Simulation summary

* CuPaS₅Sn₂ (space group Cmc2₁, No. 36): r²SCAN+rVV10 mean Cu Bader volume 13.5 Å³, mean Pa Bader volume 18.4 Å³, mean Sn Bader volume 23.9 Å³, mean S Bader volume 26.3 Å³
* LaSnTa (space group P4/nmm, No. 129): r²SCAN volume-specific absorption cross-section σ_abs/V of a small sphere in H₂O (400–700 nm) 14 μm²/μm³, volume-specific absorption cross-section σ_abs/V of a small sphere in H₂O (700–1350 nm) 4.5 μm²/μm³
* GeIn₇IrO₈ (space group F4̄3m, No. 216): HSE theoretical lowest direct bandgap 1.45 eV, bandgap calculated with spin–orbit coupling (SOC) 1.28 eV, theoretical SOC-corrected minimum direct gap 1.35 eV
* F₆IrLi (space group R3̄, No. 148): r²SCAN G 17.2 GPa, modulus of elasticity 40.6 GPa, Poisson's ratio 0.18, ρ 5.29 g/cm^3, bulk modulus −V(∂P/∂V) 19.5 GPa, elastic anisotropy index Aᵁ 0.98
* Y3Au4Al2 (space group C2/m): r²SCAN volume-specific absorption cross-section σ_abs/V of a small sphere in H₂O (400–700 nm) 26 μm²/μm³, volume-specific absorption cross-section σ_abs/V of a small sphere in H₂O (700–1350 nm) 5.6 μm²/μm³
* Al₂S₂Se (space group I4₁md, No. 109), (110) surface plane, top layer Al, then a half layer of S and Se, from the bulk band edges: HSE surface ionization potential 6.53 eV
* Rb2RuTe3O12 (space group R-3m): r²SCAN Te 5p orbital occupancy per atom 1.2, occupied Te 5p band centre relative to the VBM -7.15 eV, O 2p orbital occupancy per atom 4.9, occupied O 2p band centre relative to the VBM -3.87 eV
* Al₄Ir₄Sr₃ (space group I4̄3m, No. 217): r²SCAN volume-specific absorption cross-section σ_abs/V of a small sphere in H₂O (400–700 nm) 30 μm²/μm³, volume-specific absorption cross-section σ_abs/V of a small sphere in H₂O (700–1350 nm) 7.1 μm²/μm³
* Fm-3m Co(100) on Pnma SrRuO3(010): r²SCAN+rVV10 work of separation W_sep 3.45 J m⁻², smallest cross-interface atomic separation 1.90 Å, work function difference (film minus the substrate) -0.30 eV
* P-3m1 Sb2Te(0001) on P-3m1 SnS2(0001): r²SCAN+rVV10 smallest cross-interface atomic separation 3.56 Å, interface dipole potential -1.15 eV
* Sr3Ga3Si2 (space group Cmcm): r²SCAN ⟨ε2^inter⟩ (800–2500 nm) 18
* AlS₅Y₇ (space group Cmcm, No. 63): HSE theoretical bandgap 0.00 eV
* FeMnTe₄ (space group P2/m, No. 10): r²SCAN+rVV10 on-site magnetic moment m_Mn 3.67 μB, on-site magnetic moment m_Fe 2.60 μB
* GeTaV (space group I4/mmm, No. 139): r²SCAN+rVV10 volume per atom 15.1 Å3/atom
* CaAlH5 (space group P21/c), electrons: HSE06 with spin–orbit coupling thermopower at 300 K for a doping level of 1e+18 cm⁻³ -458 μV K⁻¹, thermopower at 300 K for a doping level of 1e+19 cm⁻³ -264 μV K⁻¹, thermopower at 300 K for a doping level of 1e+20 cm⁻³ -100 μV K⁻¹
* Ruddlesden–Popper Sr3Ti2O7 (space group I4/mmm), F on O's site, site 4e at 0 0 0.31, in the growth that favours it most: r²SCAN with HSE06 band edges E_form at the VBM (q = +1) -3.53 eV, E_form at the VBM (q = 0) -0.09 eV